DFT results

[r²SCANh] AgPH2S (space group P42/m): conventional cell volume (Z = 4) = 365.4 Å³
[GGA-PBE] GeSiCSn (space group Pmm2): unit cell volume (Z = 1) = 73.83 Å³
[r2SCAN meta-GGA] ordered Hf1.5Ti0.5Rh (space group P4/mmm): volume of the conventional unit cell (6 atoms) = 108.2 Å³, volume per atom = 18.03 Å³
[MACE-MPA-0 (machine-learned potential)] Ti2Nb2Co3Ru (space group Fmmm) (remark: doubtful: it relaxed to a cell whose proportions differ from the given one's by over 8%): unit cell volume = 454.7 Å³, number of atoms in the cell = 32
[r²SCANh] AgBiCu23As7S32 (space group P-42m): conventional cell volume (Z = 1) = 1185 Å³, volume per atom = 18.51 Å³
[OFR2] V3Mo5 (space group P4/mmm): cell volume V = 115.9 Å³, number of atoms in the cell = 8
[r²SCAN+rVV10] Ba2PbCeO6 (space group R-3): unit cell volume (hexagonal axes) = 488.1 Å³, number of atoms in the cell = 30
[GGA-PBE] phenacite-type Li2WO4: unit cell volume (hexagonal axes, Z = 18) = 1779 Å³
[r2SCAN meta-GGA] YBCO (YBa2Cu3O7): unit cell volume = 171.8 Å³, number of formula units Z = 1
[DFT-LDA] AuIrS2 (space group R-3m): cell volume V (hexagonal axes, 12 atoms) = 223.4 Å³, volume per atom = 18.62 Å³
[HSEsol] Mo2AsP (space group Pmc21): cell volume V = 118.1 Å³, number of formula units Z = 2
[HSE06 hybrid DFT] SnSi8C (space group Cm): cell volume V (Z = 2) = 379.5 Å³